First-principles data

RbKI2O6 (No. 6); HSE06; volume: 18.5 Å³/atom
LaIrGe2 (No. 63); PBEsol; volume: 20.4 Å³/atom
K2NaInSb2 (No. 64); r²SCAN+rVV10; volume: 33.3 Å³/atom
LuCoGa5 (P4/mmm), no spin; r²SCAN; volume: 16.3 Å³/atom
Cd4ZnS5 (No. 82); r²SCAN+rVV10; volume: 23.7 Å³/atom
Sc6Ge2PS3 (No. 12); r²SCAN; volume: 19.1 Å³/atom
Ag2In2GeO6 (No. 12); PBEsol; volume: 14.6 Å³/atom
Sc6InGaAl4N12 (No. 8); r²SCAN; volume: 12.9 Å³/atom
SnPbTe2 (R-3m); PBEsol; volume: 32.3 Å³/atom
YZrAs (No. 129); optB88-vdW; volume: 22.5 Å³/atom
VNi14Cu (P4/mmm); r²SCAN; volume: 10.7 Å³/atom
Eu2CrH6 (Fm-3m); r²SCAN; volume: 11.2 Å³/atom
AgCu2GaTe4 (No. 121); r²SCAN; volume: 27.5 Å³/atom
Pd4CoNiIn6 (No. 139); PBEsol; volume: 16.4 Å³/atom
CeU4CN4 (No. 166); r²SCAN; volume: 15.2 Å³/atom
CaDyTiNbO4N2 (P21); r²SCAN; volume: 11.9 Å³/atom